{"formula": "Sr-In compound Sr3In4", "sg": "Immm, No. 71", "xc": "r2SCAN", "electronic DOS at the Fermi energy [per eV per atom]": 0.42}
{"formula": "Sc-Ru-In compound Sc5Ru4In", "sg": "P4/mmm, No. 123", "xc": "r2SCAN", "electronic DOS at the Fermi energy [per eV per atom]": 0.53}
{"formula": "Ba-Pd-Sn compound Ba3Pd4Sn4", "sg": "Immm, No. 71", "xc": "r2SCAN", "electronic DOS at the Fermi energy [per eV per atom]": 0.58}
{"formula": "Sr3Cu2In9", "sg": "Immm", "xc": "r2SCAN", "electronic DOS at the Fermi energy [per eV per atom]": 0.34}
{"formula": "Y2GeSb", "sg": "Cmcm, No. 63", "xc": "r²SCAN+rVV10", "electronic DOS at the Fermi energy [per eV per atom]": 0.33}
{"formula": "Ca2Ag4In3", "sg": "P-3m1", "xc": "r2SCAN", "electronic DOS at the Fermi energy [per eV per atom]": 0.36}
{"formula": "Y2PdIn8", "sg": "P4/mmm", "xc": "r2SCAN", "electronic DOS at the Fermi energy [per eV per atom]": 0.38}
{"formula": "Au2InSnBi", "sg": "C2/m", "xc": "r²SCAN+rVV10", "electronic DOS at the Fermi energy [per eV per atom]": 0.39}
{"formula": "lanthanum palladium gold germanide La2PdAu3Ge4", "sg": "P4mm, No. 99", "xc": "r2SCAN", "electronic DOS at the Fermi energy [per eV per atom]": 0.39}
{"formula": "lanthanum yttrium arsenide La2YAs3", "sg": "I4/mmm, No. 139", "xc": "r²SCAN+rVV10", "electronic DOS at the Fermi energy [per eV per atom]": 0.044}
{"formula": "Ca-Mg-Ga compound CaMg3Ga2", "sg": "Immm, No. 71", "xc": "r2SCAN", "electronic DOS at the Fermi energy [per eV per atom]": 0.29}
{"formula": "ordered Ta0.75Nb0.25Fe2", "sg": "R3m, No. 160", "xc": "r2SCAN", "electronic DOS at the Fermi energy [per eV per atom]": 0.99}
{"formula": "Ag-Au-Bi compound AgAu2Bi", "sg": "P4/mmm, No. 123", "xc": "r2SCAN", "electronic DOS at the Fermi energy [per eV per atom]": 0.36}
{"formula": "calcium nickel antimonide Ca3NiSb3", "sg": "C2/m, No. 12", "xc": "r²SCAN+rVV10", "electronic DOS at the Fermi energy [per eV per atom]": 0.38}
{"formula": "Y4PSeS2", "sg": "P2/m, No. 10", "xc": "r2SCAN", "electronic DOS at the Fermi energy [per eV per atom]": 0.36}
{"formula": "Cu-Ag-Zn compound Cu3Ag2Zn4", "sg": "C2/m, No. 12", "xc": "r2SCAN", "electronic DOS at the Fermi energy [per eV per atom]": 0.26}
{"formula": "LaY8", "sg": "Fmm2", "xc": "r2SCAN", "electronic DOS at the Fermi energy [per eV per atom]": 0.98}
{"formula": "Mg-Ta-Pd compound Mg4TaPd5", "sg": "P4/mmm, No. 123", "xc": "r2SCAN", "electronic DOS at the Fermi energy [per eV per atom]": 0.36}
{"formula": "uranium antimonide USb", "sg": "Pm-3m, No. 221", "xc": "r²SCAN+rVV10", "electronic DOS at the Fermi energy [per eV per atom]": 0.24}
{"formula": "lanthanum gold antimonide LaAuSb", "sg": "P3m1, No. 156", "xc": "r²SCAN+rVV10", "electronic DOS at the Fermi energy [per eV per atom]": 0.58}
{"formula": "Sr-Pd-In compound SrPd4In", "sg": "F-43m, No. 216", "xc": "r2SCAN", "electronic DOS at the Fermi energy [per eV per atom]": 0.44}
{"formula": "Sn5AsTe4", "sg": "I4, No. 79", "xc": "r²SCAN+rVV10", "electronic DOS at the Fermi energy [per eV per atom]": 0.35}
{"formula": "Zr-V-W compound ZrVW", "sg": "Imma, No. 74", "xc": "r2SCAN", "electronic DOS at the Fermi energy [per eV per atom]": 1.17}
{"formula": "lanthanum yttrium sulfide LaY4S5", "sg": "Immm, No. 71", "xc": "r2SCAN", "electronic DOS at the Fermi energy [per eV per atom]": 0.48}
{"formula": "lanthanum copper rhodium oxide La2CuRhO6", "sg": "P-1, No. 2", "xc": "r²SCAN+U", "electronic DOS at the Fermi energy [per eV per atom]": 0.12}
{"formula": "Ta-Ni-Pt compound TaNi5Pt6", "sg": "Cmmm, No. 65", "xc": "r2SCAN", "electronic DOS at the Fermi energy [per eV per atom]": 0.78}
{"formula": "Ta2Pt9In", "sg": "P4/mmm", "xc": "r2SCAN", "electronic DOS at the Fermi energy [per eV per atom]": 0.57}
{"formula": "Ba-Zn-In compound Ba4ZnIn3", "sg": "P4/mmm, No. 123", "xc": "r2SCAN", "electronic DOS at the Fermi energy [per eV per atom]": 0.76}
{"formula": "LiSr2Ge3", "sg": "Fmmm", "xc": "r2SCAN", "electronic DOS at the Fermi energy [per eV per atom]": 0.18}
{"formula": "Mg5Au3Zn", "sg": "P63/mcm", "xc": "r2SCAN", "electronic DOS at the Fermi energy [per eV per atom]": 0.30}
{"formula": "nickel phosphide Ni8P", "sg": "I4/mmm, No. 139", "xc": "r2SCAN", "electronic DOS at the Fermi energy [per eV per atom]": 0.82}
{"formula": "gold antimonide Au5Sb", "sg": "Cmmm, No. 65", "xc": "r2SCAN", "electronic DOS at the Fermi energy [per eV per atom]": 0.32}